Simulation summary

r²SCAN gives orthorhombic TaMoRhPt in No. 47 an absorptive part of the interband relative permittivity at 3 eV of 21 and an absorptive part of the interband relative permittivity at 5 eV of 14.